t-zirconium(IV) oxide, palladium interstitial defect, in the growth that favours it most
functional: r²SCAN with HSE06 band edges
remark: further charges may be stable
defect formation energy at mid-gap: 4.99 eV

barium metaantimonate (BaSb<sub>2</sub>O<sub>6</sub>) (space group P-31m), cobalt atom occupying an antimony lattice site
functional: r²SCAN with HSE06 band edges
remark: further charges may be stable
(+/0) defect level above the top of the valence band: 1.12 eV
(+/0) defect level below the bottom of the conduction band: 3.71 eV
(0/-) defect level above the top of the valence band: 2.37 eV
(0/-) defect level below the bottom of the conduction band: 2.46 eV
(-/2-) defect level above the top of the valence band: 3.80 eV
(-/2-) defect level below the bottom of the conduction band: 1.03 eV

ZrTi<sub>5</sub>AlP<sub>2</sub> (space group Amm2)
functional: PET-OMAD-S (machine-learned potential)
volume: 15.9 A^3/atom

Li<sub>2</sub>CdSn (space group F-43m)
functional: HSE06 + spin-orbit coupling
intrinsic charge-carrier density (n<sub>i</sub>, 300 K): 7.9e+19 cm^-3
intrinsic charge-carrier density (n<sub>i</sub>, 600 K): 1.1e+20 cm^-3
intrinsic charge-carrier density (n<sub>i</sub>, 900 K): 1.5e+20 cm^-3

monoclinic hafnium(IV) oxide (space group P2<sub>1</sub>/c), pair made of a hafnium vacancy defect and a lithium interstitial defect
functional: r2SCAN
remark: the host may rearrange around v_Hf–Li_i(0)
metastable (0/-) defect level above the top of the valence band: 0.74 eV

Ca<sub>2</sub>PbSnCl<sub>8</sub> (space group P2/m)
functional: r²SCAN+rVV10
mean atoms-in-molecules (AIM) basin volume for Ca: 13.4 Å3
mean atoms-in-molecules (AIM) basin volume for Pb: 24.0 Å3
mean atoms-in-molecules (AIM) basin volume for Sn: 22.2 Å3
mean atoms-in-molecules (AIM) basin volume for Cl: 34.1 Å3

dipotassium monosulfide (K<sub>2</sub>S) (space group P-62m)
functional: r²SCAN+rVV10
G-modulus: 12 GPa
E-modulus: 31 GPa

AlRhF<sub>6</sub> (space group R-3)
functional: r2SCAN
average Al Bader charge: 2.65 e
average Rh Bader charge: 1.77 e
average F Bader charge: -0.74 e

Sn(100) on SrO-ended SrTiO3(001) (cubic perovskite structure)
functional: r²SCAN+rVV10
remark: this method failed a lab check: a work of adhesion's change between two substrates
ideal work of separation (W<sub>sep</sub>): 0.600 J/m^2
min(W<sub>sep</sub>, 2γ_metal): 0.605 J/m^2
contact angle (CA): 89.0 °

a-Zr<sub>0.7</sub>Ta<sub>0.3</sub>O<sub>2.15</sub>/Si<sub>3</sub>Ge gate stack
functional: dielectric-dependent PBE0
remark: a learned potential made the glass; this method failed its lab check
calculated forbidden gap width of the dielectric: 5.617 eV

Bi<sub>4</sub>Mn<sub>3</sub>ScO<sub>12</sub> (space group C2)
functional: HSE06
calculated VBM–CBM gap: 2.58 eV

RbTi2Cl6 (space group C2/m)
functional: r²SCAN+U+rVV10
m(Ti): 1.20 μ_B